## AcCuOsO6 (P1)
hybrid DFT (HSE06) results
magnitude of the largest Cu magnetic moment within atomic spheres: 0.71 Bohr magnetons
magnitude of the largest Os magnetic moment within atomic spheres: 0.39 Bohr magnetons
magnitude of the largest O magnetic moment within atomic spheres: 0.15 Bohr magnetons

## Rh2NbYSb2 (Pmn21)
DFT (r2SCAN) results
remark: without LO-TO splitting
ω_max(Γ): 249 cm^-1

## Ca2Cu2Au (C2/m)
DFT (r2SCAN) results
density of states at the Fermi level: 0.42 per eV per atom

## Bi3In3Se3S5 (P1)
DFT (r2SCAN) results
mass per unit volume: 5.743 g/cm^3
mean nearest-neighbour distance: 2.672 Å
a: 8.192 Å
lattice parameter b: 8.193 Å
c-axis length: 8.207 Å
Se–neighbour distance averaged over the 4 closest atoms: 2.851 Å

## Be2TeS (P2/m)
PBEsol+D3(BJ) results
V/N: 18 Å³ per atom

## cubic titanium trialuminide, -3% [110] uniaxial strain
hybrid DFT (HSE06) results
calculated band gap Eg: 0.0 eV
measured: unstrained TiAl3 (phase not stated): band gap 0 eV (metallic, no gap)

## Fr4HgP2 (R-3m)
DFT (PBEsol) results
elastic stiffness coefficient c13: 7.15 GPa
elastic stiffness coefficient c33: 31.67 GPa
elastic stiffness coefficient c44: 5.01 GPa
ν_VRH: 0.303
polycrystalline longitudinal sound velocity: 1.930 km s⁻¹
polycrystalline shear wave velocity: 1.026 km s⁻¹

## 3C-SiC (F-43m), N on C's site next to a vacancy of Si
DFT (r2SCAN) results
(+/0) charge transition level above the VBM: -0.09 eV
(0/−) charge transition level above the VBM: 1.17 eV

## CaPb2(BO3)2 (C2/m)
r2SCAN shifted to the HSE06 gap results
absorption threshold for vertical transitions at α = 1 μm⁻¹: 3.71 eV
calculated onset energy in excess of the band gap Eg: 0.35 eV
absorption threshold for vertical transitions at α = 10 μm⁻¹: 4.25 eV
589 nm absorption coefficient due to k-conserving transitions: 0.00 per μm
photovoltaic efficiency limit of a 0.5 μm film from direct optical transitions: 0.5 %

## SnSb6Te10 (R-3m)
r2SCAN+D3(BJ) results
orientationally averaged effective hole mass (harmonic average): 0.082 m_0

## Y2Co3Ru3B4 (P2/m)
DFT (r2SCAN) results
elastic tensor component C11: 362 GPa
elastic tensor component C12: 121 GPa
elastic tensor component C13: 142 GPa
elastic tensor component C22: 378 GPa
elastic tensor component C23: 131 GPa
elastic tensor component C33: 368 GPa

## Al5Ni2CoRu2 (P4mm), (110) face, 8.3-Å-thick slab
OFR2 results
E_vac − EF: 4.8 eV